Compound  Symmetry  Functional  Result
trigonal Ac1 La1 Ni2 Sb2  P-3m1  r²SCAN  unscreened Drude plasma frequency ħω_p 2.27 eV; smallest principal value of unscreened ħω_p 1.31 eV; lowest plasmon excitation energy 12.71 eV; absorptance averaged over the solar spectrum in the opaque limit 56 %; T_lum (film thickness 10 nm) 38 %; width of the photon-energy range with hyperbolic dispersion 0.11 eV
FeCo3Ga2  P4/mmm  r²SCAN  unscreened Drude plasma frequency ħω_p 4.64 eV; smallest principal value of unscreened ħω_p 3.43 eV; lowest plasmon excitation energy 17.18 eV; absorptance averaged over the solar spectrum in the opaque limit 45 %; T_lum (film thickness 10 nm) 17 %; width of the photon-energy range with hyperbolic dispersion 0.00 eV
orthorhombic Ba1 Sn4 Zn1  Cmcm  r²SCAN  unscreened Drude plasma frequency ħω_p 3.58 eV; smallest principal value of unscreened ħω_p 2.04 eV; lowest plasmon excitation energy 11.83 eV; −Re(ε)/Im(ε) at a wavelength of 633 nm 0.12; absorptance averaged over the solar spectrum in the opaque limit 38 %; T_lum (film thickness 10 nm) 21 %
rhombohedral Pd9 Sr2 Y1  R-3m  r²SCAN  unscreened Drude plasma frequency ħω_p 3.01 eV; smallest principal value of unscreened ħω_p 2.31 eV; lowest plasmon excitation energy 9.03 eV; −Re(ε)/Im(ε) at a wavelength of 633 nm 0.30; absorptance averaged over the solar spectrum in the opaque limit 41 %; T_lum (film thickness 10 nm) 26 %
monoclinic C1 Nb4 S5  C2/m  r²SCAN  unscreened Drude plasma frequency ħω_p 2.69 eV; smallest principal value of unscreened ħω_p 0.70 eV; lowest plasmon excitation energy 21.62 eV; absorptance averaged over the solar spectrum in the opaque limit 54 %; T_lum (film thickness 10 nm) 25 %; width of the photon-energy range with hyperbolic dispersion 0.43 eV
tetragonal Ba1 Pd1 Sn3  I4mm  r²SCAN  unscreened Drude plasma frequency ħω_p 4.62 eV; smallest principal value of unscreened ħω_p 3.81 eV; lowest plasmon excitation energy 11.69 eV; absorptance averaged over the solar spectrum in the opaque limit 41 %; T_lum (film thickness 10 nm) 22 %; width of the photon-energy range with hyperbolic dispersion 0.00 eV
tetragonal Al2 Cr1 Ir2 Ni1 Zr2  P-4m2  r²SCAN  unscreened Drude plasma frequency ħω_p 2.87 eV; smallest principal value of unscreened ħω_p 0.70 eV; lowest plasmon excitation energy 18.07 eV; absorptance averaged over the solar spectrum in the opaque limit 50 %; T_lum (film thickness 10 nm) 23 %; width of the photon-energy range with hyperbolic dispersion 0.42 eV
orthorhombic Ag7 Mg2  Cmcm  r²SCAN  unscreened Drude plasma frequency ħω_p 7.56 eV; smallest principal value of unscreened ħω_p 7.31 eV; lowest plasmon excitation energy 7.20 eV; −Re(ε)/Im(ε) at a wavelength of 633 nm 4.4; absorptance averaged over the solar spectrum in the opaque limit 12 %; T_lum (film thickness 10 nm) 46 %
tetragonal Ba1 Ca2 Zn1  P4/mmm  r²SCAN  unscreened Drude plasma frequency ħω_p 2.97 eV; smallest principal value of unscreened ħω_p 1.34 eV; lowest plasmon excitation energy 8.31 eV; −Re(ε)/Im(ε) at a wavelength of 633 nm 0.55; absorptance averaged over the solar spectrum in the opaque limit 37 %; T_lum (film thickness 10 nm) 43 %
Zr3Cu3Al2  P63/mcm  r²SCAN  unscreened Drude plasma frequency ħω_p 2.53 eV; smallest principal value of unscreened ħω_p 2.02 eV; lowest plasmon excitation energy 15.82 eV; absorptance averaged over the solar spectrum in the opaque limit 41 %; T_lum (film thickness 10 nm) 17 %; width of the photon-energy range with hyperbolic dispersion 0.00 eV
orthorhombic B2 Co1 W2  Immm  r²SCAN  unscreened Drude plasma frequency ħω_p 4.45 eV; smallest principal value of unscreened ħω_p 3.75 eV; absorptance averaged over the solar spectrum in the opaque limit 43 %; T_lum (film thickness 10 nm) 19 %; width of the photon-energy range with hyperbolic dispersion 0.00 eV; average interband dielectric loss factor ε″ over the 800–2500 nm band 37
La12YAl3  P4/mmm  r²SCAN  unscreened Drude plasma frequency ħω_p 2.89 eV; smallest principal value of unscreened ħω_p 2.62 eV; lowest plasmon excitation energy 9.94 eV; −Re(ε)/Im(ε) at a wavelength of 633 nm 0.57; absorptance averaged over the solar spectrum in the opaque limit 31 %; T_lum (film thickness 10 nm) 19 %
tetragonal Ca1 Cu1 Ga2 Pt1  P4/nmm  r²SCAN  unscreened Drude plasma frequency ħω_p 5.30 eV; smallest principal value of unscreened ħω_p 3.86 eV; lowest plasmon excitation energy 13.67 eV; −Re(ε)/Im(ε) at a wavelength of 633 nm 1.1; absorptance averaged over the solar spectrum in the opaque limit 29 %; T_lum (film thickness 10 nm) 34 %
monoclinic Ga1 Pd4 Pt3  C2/m  r²SCAN  unscreened Drude plasma frequency ħω_p 3.97 eV; smallest principal value of unscreened ħω_p 3.50 eV; −Re(ε)/Im(ε) at a wavelength of 633 nm 0.64; absorptance averaged over the solar spectrum in the opaque limit 29 %; T_lum (film thickness 10 nm) 21 %; width of the photon-energy range with hyperbolic dispersion 0.00 eV
rhombohedral Ni1 Pd1 Rh2 Sc4  R-3m  r²SCAN  unscreened Drude plasma frequency ħω_p 5.67 eV; lowest plasmon excitation energy 11.10 eV; −Re(ε)/Im(ε) at a wavelength of 633 nm 0.52; absorptance averaged over the solar spectrum in the opaque limit 40 %; T_lum (film thickness 10 nm) 50 %; width of the photon-energy range with hyperbolic dispersion 0.00 eV
Y2MgPd2  Immm  r²SCAN  unscreened Drude plasma frequency ħω_p 4.12 eV; smallest principal value of unscreened ħω_p 3.14 eV; lowest plasmon excitation energy 11.35 eV; −Re(ε)/Im(ε) at a wavelength of 633 nm 0.59; absorptance averaged over the solar spectrum in the opaque limit 39 %; T_lum (film thickness 10 nm) 40 %